{"formula": "Pmn21 Cu2MgSiS4(110) covered by I41/amd thorium silicate (110)", "xc": "r²SCAN+rVV10", "interfacial work of separation [J/m2]": 0.949, "minimum distance across the interface d_min [Å]": 1.98, "interface dipole Δ [eV]": -0.540}
{"formula": "zinc-blende aluminium arsenide", "sg": "No. 216", "case": "As vacancy defect adjacent to a Te-for-As substitution", "xc": "HSE", "remark": "the host may rearrange around Te_As–v_As(-1); Te_As–v_As can rearrange into a lower defect", "association energy for (Te_As-Vac_As)⁻ formed from Te_As⁺ + Vac_As⁻ + e⁻ (positive means attraction) [eV]": 0.98}
{"formula": "Al7BN8", "sg": "No. 8", "case": "La-for-Al substitution, Wyckoff position 4b at (0.34, 0.24, 0.17)", "xc": "r²SCAN with HSE06 band edges", "remark": "further charges may be stable", "N_unpaired (q = +2)": 0.00, "N_unpaired (q = +1)": 1, "N_unpaired (q = 0)": 0.00, "N_unpaired (q = -1)": 1, "N_unpaired (q = -2)": 0.00}
{"formula": "Zr2NH2", "sg": "No. 164", "xc": "r²SCAN", "spectral width of the hyperbolic regime [eV]": 0.00, "average interband ε₂ between 800 and 2500 nm": 28}
{"formula": "nickel difluoride (110) surface", "sg": "No. 60", "xc": "r²SCAN", "surface energy γ [J/m2]": 0.71}
{"formula": "gadolinium scandium oxide", "sg": "No. 148", "xc": "r²SCAN", "formation energy per atom [eV/atom]": -3.73}
{"formula": "SrCaSnPbTe4", "sg": "No. 10", "xc": "GGA-PBEsol", "electron effective mass m* [m₀]": 0.18}
{"formula": "K2CaGeO4", "sg": "I-4", "xc": "HSE06+BSE", "binding energy of the lowest Q = 0 exciton [eV]": 1.006, "refractive index at 589 nm including excitonic effects": 1.766}
{"formula": "BaMgAu2In", "sg": "No. 119", "xc": "r²SCAN", "average Bader volume per Ba atom [Å³]": 27.3, "average Bader volume per Mg atom [Å³]": 8.0, "average Bader volume per Au atom [Å³]": 33.9, "average Bader volume per In atom [Å³]": 25.3}
{"formula": "La6RuIr2", "sg": "No. 14", "xc": "r²SCAN", "worst-axis ρ_0λ [×10⁻¹⁶ Ω m²]": 39.0}
{"formula": "NaAgF4", "sg": "I4/mcm", "xc": "r²SCAN", "maximum phonon frequency [cm⁻¹]": 625, "frequency of the highest longitudinal optical (LO) mode at the Γ point [cm⁻¹]": 621, "centroid of the phonon DOS [cm⁻¹]": 257, "Θ_D from the first moment of the phonon DOS [K]": 493, "largest phonon DOS gap [cm⁻¹]": 162, "zero-point energy (ZPE) [meV atom⁻¹]": 47.8}
{"formula": "Ag2ZnSiO4", "sg": "No. 7", "case": "electrons in the conduction band", "xc": "r²SCAN+SOC", "remark": "The undoped crystal's own electrons and holes change the coefficient by 10 μV/K or more up to 10¹⁸ per cm³ at 900 K, and the second set's often at heavier doping and lower temperature too. Those values hang on the gap, and on giving electrons and holes the same relaxation time. r2SCAN usually makes a gap too narrow. HSE06 gives these bands a gap of 2.18 eV", "Seebeck coefficient at 600 K and a carrier concentration of 1e+18 cm⁻³ [μV/K]": -450, "Seebeck coefficient at 600 K and a carrier concentration of 1e+19 cm⁻³ [μV/K]": -256, "Seebeck coefficient at 600 K and a carrier concentration of 1e+20 cm⁻³ [μV/K]": -96}
{"formula": "ordered BeTe0.5S0.5", "sg": "No. 122", "xc": "r²SCAN+SOC", "split-off energy Δ_so [eV]": 0.57, "spin splitting of the valence band [meV]": 0.00, "coefficient α of the SOC-induced valence-band spin splitting [eV Å]": 0.11, "SOC-induced conduction-band spin splitting [meV]": 0.00}
{"formula": "CsMn4Cl9", "sg": "No. 88", "xc": "r²SCAN+U+rVV10 shifted to the HSE06 gap", "threshold energy for direct absorption of 1 per micrometer [eV]": 5.38, "computed absorption onset energy minus bandgap [eV]": 0.09, "threshold energy for direct absorption of 10 per micrometer [eV]": 5.85, "direct optical absorption coefficient α at λ = 589 nm [per μm]": 0.00, "photovoltaic efficiency limit of a 0.5 μm film from direct optical transitions [%]": 0.0}
{"formula": "Pd2TeSe6", "sg": "No. 162", "xc": "r²SCAN+rVV10", "shear modulus μ [GPa]": 25.6, "E [GPa]": 67.8, "Poisson ratio (ν)": 0.32, "crystal density [g/cc]": 7.00, "inverse volume compressibility [GPa]": 58.7, "universal anisotropy index A^U": 2.5}
{"formula": "Bi2Ge2S5", "sg": "No. 164", "xc": "r²SCAN+rVV10", "d_NN(Bi–S) [Å]": 2.71, "d_NN(Ge–S) [Å]": 2.71}
{"formula": "Cd3Zn2SSe4", "sg": "No. 160", "xc": "r²SCAN", "formation energy per atom [eV/atom]": -0.79}
{"formula": "MgZn6S7", "sg": "No. 160", "case": "neutral Zn vacancy defect (site 4 of 6), 42-atom supercell", "xc": "DFT-LDA", "remark": "doubtful", "cell spin magnetic moment [μB]": 0.379, "max. atomic spin moment m_s [μB]": 0.086}
{"formula": "Na2CuPdF8", "sg": "Cmmm", "xc": "HSE", "computed E_g (direct) [eV]": 3.75}
{"formula": "Al3BC", "sg": "No. 156", "xc": "r²SCAN", "crystal density [g/cc]": 2.80, "decomposition energy (negative if stable) [meV atom⁻¹]": 263, "crystal binding energy relative to isolated atoms [eV/atom]": 4.85, "electronic density of states at the Fermi level N(E_F) [per eV per atom]": 0.07}
{"formula": "Ca2YPt7P3", "sg": "I-4m2", "xc": "r²SCAN", "intraband plasma frequency [eV]": 2.58, "root-mean-square Fermi velocity [×10⁵ m/s]": 3.80, "bulk resistivity × electron mean free path [×10⁻¹⁶ Ω m²]": 29.8, "ħω_p,min [eV]": 1.46, "highest plasma frequency ω_p in any direction [eV]": 2.98, "product of resistivity and electron mean free path along the most favourable axis [×10⁻¹⁶ Ω m²]": 22.6}
{"formula": "Rb2Na12Te7", "sg": "No. 174", "xc": "r²SCAN+rVV10", "electron occupation of the 4p subshell per rubidium atom": 6.0, "DOS-weighted average of E − E_VBM over occupied Rb 4p states [eV]": -11.01, "electron occupation of the 5s subshell per tellurium atom": 1.8, "DOS-weighted average of E − E_VBM over occupied Te 5s states [eV]": -9.39, "electron occupation of the 5p subshell per tellurium atom": 5.3, "DOS-weighted average of E − E_VBM over occupied Te 5p states [eV]": -0.93}
{"formula": "NbSeSH", "sg": "No. 160", "case": "-3% axial strain in the [11-20] direction", "xc": "HSE06+D3", "computed min. direct gap [eV]": 2.884, "harmonic average of the effective mass of holes over crystal directions [m₀]": 0.657, "total energy per atom referenced to zero strain [meV atom⁻¹]": 10.40, "uniaxial stress σ (positive in tension) [GPa]": -7.155}
{"formula": "MgAg2Sb", "sg": "No. 123", "case": "121Sb Mössbauer effect", "xc": "r²SCAN", "Sb isomer shift relative to InSb [mm/s]": -0.62, "Sb quadrupole coupling constant [mm/s]": -7.91, "V_zz(Sb) [×10²¹ V/m²]": 18.0, "(V_xx − V_yy)/V_zz at the Sb site": 0.00}